DFT results

Crystal; Symmetry; System; Method; Remark; Result
Mg₂CdZnSe₄; Cm; -; PBEsol; -; hole effective mass m_h* harmonically averaged over directions 0.306 m₀
GeSi2As4; I-42m; -; r²SCAN; -; valence-band separation E_v1 − E_v2 0.00 eV
Cd₂TeS; P3m1; -; r2SCAN+rVV10 and r2SCAN; -; "maximum TSM electromechanical coupling k² 3.1 %; maximum e_31,f 0.30 C/m²; energy-harvesting figure of merit FOM_max 0.99 GPa"
Pt (111)/Bi₂O₂S (110) interface, fit 2; -; -; r2SCAN+rVV10; -; "closest atomic contact across the interface 2.16 Å; interfacial dipole energy 1.79 eV"
(101)-oriented tetragonal scheelite bismuth orthovanadate surface; I4₁/a; 14.0 Å film; PBEsol+U; -; calculated E_g (direct) 2.591 eV
MoO₃ (100)/CaMg₂N₂ (0001) interface; -; -; r2SCAN+rVV10; -; "work of separation 0.926 J m-2; closest atomic contact across the interface 2.07 Å; interfacial dipole energy 2.69 eV"
HfMoSn; I4/mmm; -; BLYP; -; V/N 22 Å^3/atom
SrMgSn₂Se₄; Imma; Imma order with 46% unlike pairs; HSE06; -; calculated band gap 1.2 eV
Cs2SrOsO6; Fm-3m; -; MN15-L; doubtful; hole effective mass m_h* harmonically averaged over directions 3.717 m₀
Cu2CdSnTe3Se; Cm; -; r2SCAN + SOC; The undoped crystal's own electrons and holes change the coefficient by 10 μV/K or more up to 10¹⁹ per cm³ at 300 K, up to 10²⁰ at 600 K and up to 10²⁰ at 900 K, and the second set's often at heavier doping and lower temperature too. Those values, of which some even have their sign reversed, hang on the gap, and on giving electrons and holes the same relaxation time. r2SCAN usually makes a gap too narrow. HSE06 gives these bands a gap of 0.51 eV; "intrinsic conductivity per relaxation time σ/τ at 300 K along the least conductive axis 0.45 ×10¹⁸ per Ω m s; intrinsic conductivity per relaxation time σ/τ at 600 K along the least conductive axis 1.7 ×10¹⁸ per Ω m s; intrinsic conductivity per relaxation time σ/τ at 900 K along the least conductive axis 3.7 ×10¹⁸ per Ω m s"
RbNa₂SbO₄; I4̄2m; +3% biaxial strain in the (001) plane, other dimensions held; PBEsol; without LO-TO splitting; highest Γ-point phonon frequency 691 cm^-1
AgCd₂ZnF₈; P1̄; -; HSE06; -; calculated minimum vertical gap between the valence and conduction bands 2.90 eV
Zr3Pt; Pm-3n; -; HSE06; -; calculated band gap 0.0 eV
austinite calcium zinc arsenate hydroxide; -; -; r²SCAN; without LO-TO splitting; highest Γ-point phonon frequency 3424 cm^-1
Bi2RuO6; P42/mnm; at 300 K; r²SCAN; -; "upper cut-off frequency enclosing 50% of the integrated spectral thermal conductivity κ(ω) 55 cm^-1; upper cut-off frequency enclosing 90% of the integrated spectral thermal conductivity κ(ω) 157 cm^-1"
Cu₂HgSnSe₂S₂; C2; -; HSE06; -; calculated band gap 0.4 eV
NdNi₂Ge₂; I4/mmm; -; r²SCAN; -; "Fermi-level DOS projected onto Nd 5d orbitals (per eV per Nd atom) 0.74; Fermi-level DOS projected onto Ni 3d orbitals (per eV per Ni atom) 0.83; Fermi-level DOS projected onto Ge 4s orbitals (per eV per Ge atom) 0.041; Fermi-level DOS projected onto Ge 4p orbitals (per eV per Ge atom) 0.34"
BaPtHgGa2; I-4m2; -; r2SCAN+rVV10; -; mean density of states in a window of roughly ±0.2 eV centred on E_F 0.507 states/eV per atom
HfTi₂Ru₃Al₆; Imm2; -; PBEsol; -; bulk modulus 169 GPa
C₁₄H₁₀CuN₂O₁₁Sr; P1̄; -; r2SCAN+rVV10 shifted to the HSE06 gap; -; "refractive index at 589 nm in a direction 12° from the a axis 1.56; principal refractive index at 589 nm (axis inclined 13° to c) 1.92; index of refraction at 589 nm for light polarized almost perpendicular to the ac-plane 2.03"
amorphous La2Si2O7; -; Re on Si's site; HSE06; "this method failed its lab check; a learned potential made the glass"; "standard deviation over sites of the +3/+2 transition level above the valence band edge 0.38 eV; standard deviation over sites of the +2/+1 transition level above the valence band edge 0.41 eV; standard deviation over sites of the +1/0 transition level above the valence band edge 0.47 eV; standard deviation over sites of the 0/-1 transition level above the valence band edge 0.51 eV; standard deviation over sites of the +2/0 transition level above the valence band edge 0.37 eV"
Ti3GeC2; P63/mmc; -; r²SCAN; -; "V_zz at the Ge nucleus -21.4 ×10²¹ V/m²; quadrupole asymmetry parameter for germanium 0.00; Ge NQCC (absolute value) 101 MHz; highest ν_NQR(Ge) 16.9 MHz; V_zz at the C nucleus 0.34 ×10²¹ V/m²; quadrupole asymmetry parameter for carbon 0.00"
Ba₄PuRu₃O₁₂; R3̄m; -; r2SCAN+U; -; "avg. Bader vol. (Ba) 22.9 Å^3; avg. Bader vol. (Pu) 15.1 Å^3; avg. Bader vol. (Ru) 10.3 Å^3; avg. Bader vol. (O) 12.9 Å^3"
GeIrSe; P2₁; at 600 K; r²SCAN; -; "median free path ℓ of the phonons that carry heat 47 nm; median speed of heat-carrying phonons 2.7 km s⁻¹; median τ of heat-carrying phonons 16 ps"
magnesium cobalt sulfide; Fd3̄m; -; r²SCAN; -; "average second-order on-site IFC of Mg atoms 125 N/m; average second-order on-site IFC of Co atoms 253 N/m; average second-order on-site IFC of S atoms 175 N/m"
ScCo₅P₂; Immm; -; r²SCAN; -; V/N 12 Å^3/atom
RuIr₇; Fm3̄m; -; HSE06; -; "v_L (polycrystal) 5.952 km s⁻¹; transverse elastic wave velocity in the polycrystal 3.595 km s⁻¹; Debye temperature from elastic constants 492.2 K"
K₂NaCaI₅; Cmc2₁; -; r2SCAN+rVV10; -; "V_zz at the Na nucleus -0.90 ×10²¹ V/m²; quadrupole asymmetry parameter for sodium 0.77; Na NQCC (absolute value) 2.27 MHz; highest ν_NQR(Na) 1.24 MHz; V_zz at the Ca nucleus -0.89 ×10²¹ V/m²; quadrupole asymmetry parameter for calcium 0.79"
Mn3FeN; Pm-3m; -; r2SCAN + SOC; -; "m_orb(N) for M ∥ c -0.002 μ_B; orbital moment per N atom (M ∥ a) 0.000 μ_B"
LaNb2Co9; R-3m; -; r²SCAN; -; V/N 14 Å^3/atom
InGa2; I4/mmm; +2% uniaxial strain along [100]; LDA; doubtful: the k-mesh, or the interpolation on it, may be too coarse; "mean density of states in a window of roughly ±0.2 eV centred on E_F 0.387 states/eV per atom; average v_F 11.64 10⁵ m/s"
TlCdFeF₆; P3̄1c; -; r2SCAN+U; -; ΔE_f -2.4 eV/atom